{"compound": "NbTi₃Hf₂N₆", "space_group": "#187", "method": "r2SCAN", "unit cell volume [Å³]": 124.9, "number of atoms in the cell": 12, "volume per atom [Å³]": 10.41}
{"compound": "Ni₂CrMg₅O₈", "space_group": "#123", "method": "SevenNet-0 (machine-learned potential)", "unit cell volume [Å³]": 154.0, "number of atoms in the cell": 16}
{"compound": "TaNbSe5", "space_group": "Pmm2", "method": "MACE-MPA-0 (machine-learned potential)", "unit cell volume (14 atoms) [Å³]": 376.2}
{"compound": "Sn₅Au₃Sr₂", "space_group": "#72", "method": "r2SCAN", "unit cell volume (Z = 4) [Å³]": 1052}
{"compound": "TiN", "method": "PET-MAD-S 1.6 (machine-learned potential)", "unit cell volume (8 atoms) [Å³]": 76.31}
{"compound": "IrMn₂", "space_group": "#62", "method": "r2SCAN", "unit cell volume (Z = 4) [Å³]": 169.4}
{"compound": "NbCa₃LiN₄", "space_group": "#52", "method": "r2SCANh", "unit cell volume (Z = 4) [Å³]": 518.0}
{"compound": "SnAg₃In₄Au₂", "space_group": "#38", "method": "PET-OMAD-S (machine-learned potential)", "unit cell volume [Å³]": 408.0, "number of atoms in the cell": 20}
{"compound": "In₄Ba₅Te₄S₇", "space_group": "#44", "method": "PBEsol", "unit cell volume [Å³]": 1230, "number of formula units Z": 2}
{"compound": "TaZn₂Y₂N₅", "space_group": "#6", "method": "r2SCAN", "unit cell volume [Å³]": 1072, "number of atoms in the cell": 80}
{"compound": "AlInTeSe₂", "space_group": "#8", "method": "r2SCAN+D3(BJ)", "unit cell volume [Å³]": 555.4, "number of formula units Z": 4}
{"compound": "CaFeN3", "space_group": "Cmcm", "method": "PBEsol", "unit cell volume (Z = 4) [Å³]": 242.5}
{"compound": "Co₂RuTa", "space_group": "#123", "method": "PBE", "unit cell volume (4 atoms) [Å³]": 52.10}
{"compound": "FeCu2", "space_group": "P21/m", "method": "PBEsol", "remark": "not the ground state", "unit cell volume (6 atoms) [Å³]": 68.13}
{"compound": "ScCuSe₂", "space_group": "#122", "method": "r2SCAN+SOC", "unit cell volume [Å³]": 387.4, "number of atoms in the cell": 16, "volume per atom [Å³]": 24.21}
{"compound": "AlCu", "space_group": "#51", "method": "PBEsol", "unit cell volume [Å³]": 51.96, "number of atoms in the cell": 4, "volume per atom [Å³]": 12.99}